## BaNpO4(OH)·H2O (P-1), electrons
r2SCAN + SOC results
remark: The undoped crystal's own electrons and holes change the coefficient by 10 μV/K or more up to 10¹⁹ per cm³ at 900 K, and the second set's often at heavier doping and lower temperature too. Those values, of which some even have their sign reversed, hang on the gap, and on giving electrons and holes the same relaxation time. r2SCAN usually makes a gap too narrow. HSE06 gives these bands a gap of 3.18 eV; The electrons are so heavy that they may hop rather than move in bands, which the calculation assumes
thermopower at 900 K for a doping level of 1e+18 cm⁻³: 820 uV/K
thermopower at 900 K for a doping level of 1e+19 cm⁻³: -79 uV/K
thermopower at 900 K for a doping level of 1e+20 cm⁻³: -412 uV/K
thermopower at 900 K for a doping level of 1e+21 cm⁻³: -218 uV/K

## TlBa2NbO6 (R-3), (10-11) surface
r²SCAN results
remark: may be polar
specific surface energy: 1.18 J m-2

## LiTlPuBr6 (P-31c)
r2SCAN+rVV10 shifted to the HSE06 gap results
calculated energy difference ΔE (absorption onset minus band gap): 0.31 eV
threshold energy for direct absorption of 10 per micrometer: 2.78 eV
589 nm absorption coefficient due to k-conserving transitions: 3.9 per μm
η_max of an ideal 0.5 μm thick solar cell (direct transitions only): 21.7 %

## Ga4Au3Sr2Si (P-4m2, No. 115)
r²SCAN results
real permittivity ε′ at 633 nm: -11
imaginary part of the dielectric function at 633 nm: 15

## Ni4RuCo3Si4 (P-1, No. 2), (100) plane strained biaxially by -2%
HSE results
calculated bandgap energy: 0.00 eV

## ordered Sr0.5Ca2.5Sb2 (C2/m, No. 12)
r2SCAN+rVV10 results
elastic constant C44: 24.9 GPa
elastic constant C55: 7.0 GPa
elastic constant C66: 23.6 GPa
elastic constant C15: 4.2 GPa
elastic constant C25: -1.9 GPa
elastic constant C35: -0.8 GPa

## Cu2Pt2La3Ge4 (Immm, No. 71)
r²SCAN results
La 5d contribution to N(EF) in states per eV per La atom: 1.02
La 4f contribution to N(EF) in states per eV per La atom: 0.079
Pt 5d contribution to N(EF) in states per eV per Pt atom: 0.64
Cu 3d contribution to N(EF) in states per eV per Cu atom: 0.12
Ge 4s contribution to N(EF) in states per eV per Ge atom: 0.030
Ge 4p contribution to N(EF) in states per eV per Ge atom: 0.41

## Hf7SiO16 (F-43m)
r²SCAN results
net magnetic moment μ: 0.00 Bohr magnetons per atom

## Ir3Zr on amorphous ZrO2
r2SCAN with HSE06 band edges results
remark: a learned potential made the glass; doubtful
p-SBH: 3.536 eV

## Rh3La2 (Fdd2, No. 43)
r²SCAN results
electric field gradient (EFG) Vzz at lanthanum nuclei: 8.65 ×10²¹ V/m²
EFG asymmetry parameter η at the La site: 0.53
abs(CQ) for La: 43.1 MHz
highest La NQR frequency: 8.97 MHz

## Ti2RhC (P63/mmc)
MACE-MPA-0 (machine-learned potential) results
minimum optical phonon frequency ω_min at the Γ point (imaginary modes negative): 56.93 cm⁻¹

## ordered CaTe0.5Se0.25S0.25 (P2/m, No. 10)
HSE06 + SOC results
electrical conductivity per relaxation time σ/τ of the undoped material in its most conductive direction at 900 K: 3.6e-05 ×10¹⁸ per Ω m s
second-largest principal value of intrinsic σ/τ at 900 K: 3.5e-05 ×10¹⁸ per Ω m s
undoped σ/τ along the least conducting axis at 900 K: 2.4e-05 ×10¹⁸ per Ω m s

## Fe2MgO4 (Imma, No. 74)
LAK results
remark: in the model cell's axes, which needn't be the real crystal's
C11: 304 GPa
C12: 101 GPa
C13: 132 GPa
C33: 271 GPa
C44: 103 GPa
C66: 63.7 GPa

## HfNi2O4 (Fd-3m, No. 227)
r2SCAN+U results
bulk modulus: 184 GPa

## CaBa14Na17N6 (P-1, No. 2)
r²SCAN results
elastic constant C44: 4.5 GPa
elastic constant C55: 3.1 GPa
elastic constant C66: 3.8 GPa
elastic constant C14: -0.1 GPa
elastic constant C15: 0.9 GPa
elastic constant C16: 1.7 GPa

## In3AlP2As2 (Amm2), +1% uniaxial strain along [001]
HSE results
cell length a: 4.145 angstrom
lattice parameter b: 8.319 angstrom
lattice constant c: 11.91 angstrom
calculated density: 4.715 g/cc
average nearest-neighbor distance ⟨dNN⟩: 2.501 angstrom
distance from phosphorus to the closest atom in its first coordination shell: 2.457 angstrom

## BaTlPS4 (P2_1/m, No. 11)
r2SCAN+rVV10 results
elastic constant C44: 11.9 GPa
elastic constant C55: 14.5 GPa
elastic constant C66: 8.3 GPa
elastic constant C15: -8.9 GPa
elastic constant C25: 0.4 GPa
elastic constant C35: -0.3 GPa

## Ru3Bi3O11 (Pn-3, No. 201)
r²SCAN results
Bi 6s contribution to N(EF) in states per eV per Bi atom: 0.011
Bi 6p contribution to N(EF) in states per eV per Bi atom: 0.037
Ru 4d contribution to N(EF) in states per eV per Ru atom: 0.76
O 2p contribution to N(EF) in states per eV per O atom: 0.10

## RhPdCuSe4 (Imma, No. 74)
r²SCAN results
interband contribution to ε2 at 3 eV: 11
interband contribution to ε2 at 5 eV: 4.9

## PaK2TeO6 (P4mm, No. 99)
r²SCAN results
colour parameter L*: 46
a* value: -3
color parameter b*: -4
C* value in CIELAB color space: 5

## Be5Pd (F-43m, No. 216)
r²SCAN results
square root of the per-axis mean-square displacement (MSD) of Pd at 0 K: 0.032 angstrom
square root of the per-axis mean-square displacement (MSD) of Be at 0 K: 0.064 angstrom

## TlSb (C2/m)
r2SCAN+rVV10 results
interband contribution to ε2 at 3 eV: 23
interband contribution to ε2 at 5 eV: 5.0

## trigonal Se
derived from diffusion Monte Carlo on cohesion (with LDA's fixed nodes) and from the RPA on formation and cohesion (on r2SCAN's orbitals) results
RPA underestimation of the cohesive energy: 0.06 eV/atom

## CrSrF6(100) slab (C2/m, No. 12), terminated by F over 2 F
r2SCAN+U results
m_loc of the uppermost Cr sites: 1.57 μB